- monoclinic InAlGaAs2Sb [Cm]: PBE0+SOC volume of the conventional unit cell (Z = 4) 640.6 Å³, volume per atom 26.69 Å³
- Pb2Au4SeS3 [P21]: r2SCAN+rVV10 unit cell volume 485.2 Å³, number of formula units Z 2, volume per atom 24.26 Å³
- PtB [P63/mmc]: MACE-MPA-0 (machine-learned potential) unit cell volume 43.55 Å³, number of atoms in the cell 4, volume per atom 10.89 Å³
- orthorhombic ZrRhPdAg [Pmmm]: optPBE-vdW cell volume (Z = 1) 67.00 Å³, volume per atom 16.75 Å³